DFT results

Formula, Symmetry, Theory, Result
WZrSiGe, Pmm2, PBEsol, unit cell volume (8 atoms) 132.7 Å³; volume per atom 16.59 Å³
CuTi2SbO6, "P2_1/c, No. 14", r²SCAN+rVV10, unit cell volume 895.2 Å³; number of atoms in the cell 80; volume per atom 11.19 Å³